A15 V3Si in Pm-3n by r²SCAN => cell volume V (Z = 2) 102.3 Å³
Hg3Zn3Se2Te4 in Pmm2 by GGA-PBEsol => cell volume (12 atoms) 349.7 Å³